1. BaVF6 (space group P-1): r2SCAN+U cell volume V (Z = 1) 111.1 Å³
2. Pt4Pd6LiCu (space group No. 139): BEEF-vdW cell volume V 363.7 Å³, number of atoms in the cell 24, volume per atom 15.15 Å³
3. Rb2CdPbTe4 (space group No. 121): DFT-r2SCAN cell volume V (16 atoms) 604.5 Å³
4. Ta3NbSe8 (space group No. 160): rev-vdW-DF2 cell volume V (hexagonal axes) 791.2 Å³, number of formula units Z 3
5. SnP2 (space group No. 205): DFT-r2SCAN cell volume V 252.4 Å³, number of atoms in the cell 12
6. SrGd2O4 (space group No. 62): DFT-r2SCAN cell volume V 423.6 Å³, number of atoms in the cell 28
7. MgNbB4 (space group No. 51): DFT-r2SCAN cell volume V 110.6 Å³, number of formula units Z 2
8. Be5Hf (space group No. 191): DFT-HSE06 cell volume V 60.65 Å³, number of atoms in the cell 6, volume per atom 10.11 Å³
9. double perovskite Ba2CaTeO6: r2SCANh cell volume V 590.4 Å³, number of formula units Z 4
10. Xe (xenon) (space group No. 225): HSE06+D3 cell volume V 289.5 Å³, number of atoms in the cell 4
11. ZnO (space group F-43m): r2SCAN+rVV10 cell volume V 93.50 Å³, number of atoms in the cell 8
12. beta-plumbic oxide: DFT-PBEsol cell volume V (6 atoms) 85.36 Å³, volume per atom 14.23 Å³
13. Hf3RhMn2Al3 (space group No. 189): DFT-PBEsol cell volume V 143.4 Å³, number of formula units Z 1
14. Sr5AgZn4 (space group No. 123): PET-OMAD-S (machine-learned potential) cell volume V 279.7 Å³, number of atoms in the cell 10
15. SnGe (space group No. 186): LAK cell volume V 122.6 Å³, number of formula units Z 2
16. LiTlO (space group No. 59): r2SCAN+D3(BJ) cell volume V 97.64 Å³, number of atoms in the cell 6
17. Ti3Po2O10 (space group No. 2): DFT-HSE06 cell volume V (15 atoms) 177.8 Å³
18. Sc6SeS5 (space group No. 164): DFT-r2SCAN cell volume V 217.4 Å³, number of atoms in the cell 12
19. Ta2V3Mn (space group No. 166): PET-OMat-S (machine-learned potential) cell volume V (hexagonal axes, 18 atoms) 263.8 Å³, volume per atom 14.66 Å³
20. GaAsP2S6 (space group No. 146): rVV10 cell volume V (hexagonal axes) 697.3 Å³, number of formula units Z 3, volume per atom 23.24 Å³
21. Ca2ZrO4 (space group No. 55): DFT-r2SCAN cell volume V 185.2 Å³, number of atoms in the cell 14
22. Mg2C (magnesium methanide) (space group No. 225): WC cell volume V (Z = 4) 159.9 Å³
23. SrTeO3 (strontium tellurite) (space group No. 14): MACE-MPA-0 (machine-learned potential) cell volume V (20 atoms) 361.7 Å³, volume per atom 18.09 Å³
24. C15 CaNi2 (space group No. 227): DFT-PBEsol cell volume V (Z = 8) 352.8 Å³
25. zeta-Nb4C3: DFT-r2SCAN cell volume V (hexagonal axes) 262.3 Å³, number of atoms in the cell 21
26. BaSi7P10 (space group No. 1): DFT-r2SCAN cell volume V (Z = 1) 371.5 Å³
27. Y2RhPd (space group No. 225): DFT-r2SCAN cell volume V (Z = 4) 330.7 Å³
28. Ge2C (space group No. 119): MACE-MPA-0 (machine-learned potential) cell volume V 180.5 Å³, number of formula units Z 4
29. GdAgO (space group No. 129): SOGGA cell volume V 109.0 Å³, number of atoms in the cell 6
30. Zn5S4Se (space group No. 119): DFT (LDA) cell volume V 391.6 Å³, number of formula units Z 2, volume per atom 19.58 Å³
31. PbNbNO2 (space group No. 123): DFT-r2SCAN cell volume V 66.92 Å³, number of atoms in the cell 5
32. Ta3W2C5 (space group No. 166): r2SCAN+rVV10 cell volume V (hexagonal axes) 323.8 Å³, number of atoms in the cell 30